Simulation summary

- indium(I) sulfide (In2S) (space group P-3m1): MS2 (remark: doubtful) density of states within about 0.4 eV of the Fermi energy 0.335 states/eV per atom
- Mg5OSe4 (space group Immm): PBEsol hole eff. mass (directional harmonic avg.) 0.465 m0
- BiMgSc2O6 (space group R3): r2SCAN E above hull 98 meV per atom, cohesive energy (E_coh) 5.67 eV per atom, density 5.68 g/cm3, formation energy with SOC -2.710 eV per atom
- LiCa2SiN3 (space group P21/c), holes: r2SCAN+SOC thermoelectric power (TEP) at 600 K with doping of 1e+18 per cubic centimetre 802 uV/K, thermoelectric power (TEP) at 600 K with doping of 1e+19 per cubic centimetre 604 uV/K, thermoelectric power (TEP) at 600 K with doping of 1e+20 per cubic centimetre 405 uV/K, thermoelectric power (TEP) at 600 K with doping of 1e+21 per cubic centimetre 205 uV/K
- Zn2Mn(AsO4)2 (space group P-1): r2SCAN+U bulk-to-shear modulus ratio 2.50, longitudinal wave velocity 5.16 km/s, shear wave velocity 2.64 km/s, average speed of sound 2.95 km/s, θD 380 K, minimum lattice contribution to the thermal conductivity 1.1 W/(m·K)
- Ag3Mg2SnS6 (space group C2/m): r2SCAN ⟨q_Bader⟩(Ag) 0.56 e, ⟨q_Bader⟩(Mg) 1.70 e, ⟨q_Bader⟩(Sn) 1.65 e, ⟨q_Bader⟩(S) -1.12 e
- KCu(CO3)F (space group Pmc21): r2SCAN shifted to the HSE06 gap RI (long-wavelength limit) 1.68, optical permittivity ε_opt 2.82, 589 nm refractive index 1.72, birefringence Δn at long wavelengths 0.107, optical birefringence at 589 nm 0.127, Abbe value 19
- Sc3Sb2Te (space group Immm): Eliashberg theory (on r2SCAN's linear response, with PBEsol's spin-orbit correction) Sommerfeld coefficient γ (r2SCAN, SOC-corrected where applicable) 6.37 mJ/(mol K²), anisotropic Eliashberg Tc (r2SCAN, with any spin-orbit correction) 0.0 K, electron-phonon coupling parameter λel-ph 0.20, isotropic Eliashberg Tc 0.0 K, λ⟨ω²⟩ (r2SCAN, with any SOC correction) 83 meV², logarithmic moment ω_log of the Eliashberg spectral function at the r2SCAN level, after any spin-orbit correction 18.0 meV
- BeAg2SiS4 (space group I-4): PET-OMAD-S (machine-learned potential) lowest q = 0 optical phonon frequency ν_opt (minus sign if imaginary) 38.19 cm^-1, mean phonon thermal conductivity κph at a temperature of 300 K 1.707 W/(m·K), lattice contribution to the thermal conductivity normal to the c axis at 300 K 1.748 W/(m·K), κph ∥ c at 300 K 1.623 W/(m·K), average lattice thermal conductivity of the isotopically pure crystal at 300 K 1.715 W/(m·K)
- ScPt2Zn2Ga2 (space group R-3m): r2SCAN ε1 at 633 nm -0.44, imaginary part of the relative permittivity at 633 nm 17
- HgCd3S4 (space group Pmn21): r2SCAN+rVV10 and r2SCAN (remark: signs depend on the cell's orientation) piezoelectric polarisation per unit strain, e15 -0.26 C/m2, piezoelectric polarisation per unit strain, e24 -0.25 C/m2, piezoelectric polarisation per unit strain, e31 -0.31 C/m2, piezoelectric polarisation per unit strain, e32 -0.31 C/m2, piezoelectric polarisation per unit strain, e33 0.54 C/m2
- SrHOCl (space group C2/m): SevenNet-l3i5 (machine-learned potential) K0 28 GPa
- LaPdGeP (space group P4/nmm): r2SCAN ε2^inter(0.5 eV) 22, ε2^inter(0.75 eV) 10, ε2^inter(1 eV) 7.1, ε2^inter(1.25 eV) 6.8, ε2^inter(1.5 eV) 5.8, ε2^inter(2 eV) 7.9
- Cu4Au (space group I4/m): r2SCAN ⟨q_Bader⟩(Cu) 0.15 e, ⟨q_Bader⟩(Au) -0.59 e
- La4GeTeS2 (space group P2/m): r2SCAN+rVV10 occupied S 3p band center relative to the Fermi level -4.37 eV
- Ga6Cr4Se15 (space group Cm): r2SCAN mean Ga Bader volume 14.4 Å³, mean Cr Bader volume 11.2 Å³, mean Se Bader volume 30.6 Å³